Within r2SCAN+rVV10, amorphous yttrium aluminum oxide (Al/(Y+Al) = 0.19) (remark: a learned potential made the glass) is found to have a vibrational entropy at 300 K of 2.43 k_B per atom and a zero-point energy (ZPE) of 64.5 meV/atom. Ti2TaS6 [P-31m] (at: M) was studied in r2SCAN+rVV10, harmonic, at constant volume, where its harmonic heat capacity CV at 298 K (r2SCAN) equals 198.9 J/(mol K). ScTiNi [P6̄2m, no. 189] was studied in PBEsol+DMFT, where its Sommerfeld parameter γ equals 5.022 mJ/(mol K²). Within r²SCAN, Ru₂ZrGa [P4/mmm, no. 123] is found to have a distance to the convex hull of 2 meV/atom, a cohesive energy per atom of 5.88 eV atom⁻¹, a N(EF) of 0.53 per eV per atom, a Sommerfeld parameter γ from the bare DOS at EF of 4.96 mJ/(mol K²) and a mass density of 9.87 g/cm^3. The (101) surface plane of RhCo [P4/mmm, no. 123] (film 10.5 angstroms in thickness) was studied in PBEsol+DMFT, where its Sommerfeld parameter γ equals 32.84 mJ/(mol K²). MnPd7Ge2 [I4/mmm] was studied in r²SCAN, where its distance to the convex hull equals 15 meV/atom, its cohesive energy per atom equals 4.43 eV atom⁻¹, its N(EF) equals 0.33 per eV per atom, its Sommerfeld parameter γ from the bare DOS at EF equals 7.7 mJ/(mol K²) and its mass density equals 9.94 g/cm^3. Measurements on Ge (diamond, Fd-3m) find a standard entropy of 31.08 J/(mol K) (298 K). Within r²SCAN, ST12 Ge is found to have a vib. entropy (50 K) of 3.5 J/(mol K), a vib. entropy (100 K) of 11.0 J/(mol K), a vib. entropy (200 K) of 24.0 J/(mol K), a vib. entropy (298 K) of 33.0 J/(mol K), a vib. entropy (600 K) of 49.8 J/(mol K) and a vib. entropy (1000 K) of 62.4 J/(mol K). Within PBEsol, ZrSnO₄ [I4₁md, no. 109] is found to have a direction-averaged CLTE at 300 K of 2.665 10⁻⁶/K, a Grüneisen γ(300 K) of 0.614, a Cp at 300 K of 115.74 J/(mol K) and a standard entropy at 298.15 K of 114.72 J/(mol K). Within r2SCAN+rVV10, CsPrZnTe₃ [Cmcm, no. 63] is found to have a vib. entropy (50 K) of 62.4 J/(mol K), a vib. entropy (100 K) of 137.4 J/(mol K), a vib. entropy (200 K) of 232.2 J/(mol K), a vib. entropy (298 K) of 290.4 J/(mol K), a vib. entropy (600 K) of 393.6 J/(mol K) and a vib. entropy (1000 K) of 469.8 J/(mol K). NiIr₅Ga₄ [P4/mmm, no. 123] was studied in r²SCAN, where its distance to the convex hull equals 30 meV/atom, its cohesive energy per atom equals 5.50 eV atom⁻¹, its N(EF) equals 0.33 per eV per atom, its Sommerfeld parameter γ from the bare DOS at EF equals 7.7 mJ/(mol K²), its mass density equals 15.87 g/cm^3 and its formation energy per atom including spin-orbit coupling equals -0.314 eV atom⁻¹. Hf₂CuAl [Amm2, no. 38] was studied in r²SCAN, where its distance to the convex hull equals 79 meV/atom, its cohesive energy per atom equals 5.32 eV atom⁻¹, its N(EF) equals 0.86 per eV per atom, its Sommerfeld parameter γ from the bare DOS at EF equals 8.08 mJ/(mol K²), its mass density equals 10.33 g/cm^3 and its formation energy per atom including spin-orbit coupling equals -0.273 eV atom⁻¹. Mg₆AgAl [I4/mmm, no. 139] was studied in r²SCAN, where its distance to the convex hull equals 57 meV/atom, its cohesive energy per atom equals 2.11 eV atom⁻¹, its N(EF) equals 0.35 per eV per atom, its Sommerfeld parameter γ from the bare DOS at EF equals 6.64 mJ/(mol K²) and its mass density equals 2.83 g/cm^3. La₄MgAg₅ [P4/mmm, no. 123] was studied in r²SCAN, where its distance to the convex hull equals 60 meV/atom, its cohesive energy per atom equals 3.40 eV atom⁻¹, its N(EF) equals 0.87 per eV per atom, its Sommerfeld parameter γ from the bare DOS at EF equals 20.5 mJ/(mol K²) and its mass density equals 7.18 g/cm^3. BaCuAgGe₂ [I4̄m2, no. 119] was studied in r²SCAN, where its distance to the convex hull equals 64 meV/atom, its cohesive energy per atom equals 3.63 eV atom⁻¹, its N(EF) equals 0.36 per eV per atom, its Sommerfeld parameter γ from the bare DOS at EF equals 4.25 mJ/(mol K²) and its mass density equals 7.00 g/cm^3. Within r²SCAN, HfZr6Al [P4/mmm] is found to have a distance to the convex hull of 65 meV/atom, a cohesive energy per atom of 5.61 eV atom⁻¹, a N(EF) of 1.18 per eV per atom, a Sommerfeld parameter γ from the bare DOS at EF of 22.24 mJ/(mol K²), a mass density of 7.07 g/cm^3 and a formation energy per atom including spin-orbit coupling of -0.103 eV atom⁻¹. As measured, MgAl2O4 (Fd-3m) has a standard entropy of 80.59 J/(mol K) (298 K). calcium ferrite-type MgAl2O4 [Pnma] was studied in r²SCAN, where its vib. entropy (50 K) equals 1.4 J/(mol K), its vib. entropy (100 K) equals 9.8 J/(mol K), its vib. entropy (200 K) equals 45.5 J/(mol K), its vib. entropy (298 K) equals 85.4 J/(mol K), its vib. entropy (600 K) equals 182.7 J/(mol K) and its vib. entropy (1000 K) equals 266.0 J/(mol K). Zr₂O(PO₄)₂ [Cmce, no. 64] was studied in r²SCAN, where its CV,m at 50 K equals 27 J/(mol K), its CV,m at 100 K equals 87 J/(mol K), its CV,m at 200 K equals 168 J/(mol K), its CV,m at 298 K equals 214 J/(mol K), its CV,m at 600 K equals 281 J/(mol K) and its CV,m at 1000 K equals 307 J/(mol K). Within r2SCAN+U, trirutile LiFe₂F₆ [P4₂nm, no. 102] is found to have a CV,m at 50 K of 27.9 J/(mol K), a CV,m at 100 K of 84.6 J/(mol K), a CV,m at 200 K of 157.5 J/(mol K), a CV,m at 298 K of 188.1 J/(mol K), a CV,m at 600 K of 214.2 J/(mol K) and a CV,m at 1000 K of 220.5 J/(mol K). Within PBEsol+DMFT, FePb [P6/mmm, no. 191] is found to have a Sommerfeld parameter γ of 89.54 mJ/(mol K²). LaMg11In [C2/m] was studied in r²SCAN, where its distance to the convex hull equals 10 meV/atom, its cohesive energy per atom equals 2.05 eV atom⁻¹, its N(EF) equals 0.37 per eV per atom, its Sommerfeld parameter γ from the bare DOS at EF equals 11.3 mJ/(mol K²) and its mass density equals 2.78 g/cm^3. Mg₄HfNb₃N₈ [R3̄m, no. 166] was studied in r²SCAN, where its distance to the convex hull equals 85 meV/atom, its cohesive energy per atom equals 5.74 eV atom⁻¹, its N(EF) equals 0.25 per eV per atom, its Sommerfeld parameter γ from the bare DOS at EF equals 9.3 mJ/(mol K²), its mass density equals 6.52 g/cm^3 and its formation energy per atom including spin-orbit coupling equals -1.318 eV atom⁻¹. Zr–Ir metallic glass (74 at.% Zr and 26 at.% Ir) was studied in r²SCAN (remark: a learned potential made the glass), where its vibrational entropy at 300 K equals 4.86 k_B per atom and its zero-point energy (ZPE) equals 23.8 meV/atom. CaPdBi [Pnma, no. 62] was studied in ab initio molecular dynamics (r2SCAN, at a learned potential's melting point), where its latent heat of melting from ab initio MD equals 56.4 kJ/mol, its solid-to-liquid volumetric change at the melting point equals 6.9 %, its volume of the solid at the calculated melting point from ab initio molecular dynamics equals 26.25 Å3/atom, its melt density from ab initio molecular dynamics at the calculated melting temperature equals 7.01 g/cm^3, its atom-averaged self-diffusivity of the melt at the predicted melting point from first-principles molecular dynamics equals 1.3 10⁻⁵ cm²/s and its electronic density of states at the Fermi energy, N(EF), in the molten state at the predicted melting temperature (ab initio MD) equals 0.42 per eV and atom. Within PBEsol+DMFT, ordered Hf₀.₅Zr₁.₅MoSi₂ [Amm2, no. 38] ((001) in-plane biaxial strain of -1%) is found to have a Sommerfeld parameter γ of 3.735 mJ/(mol K²).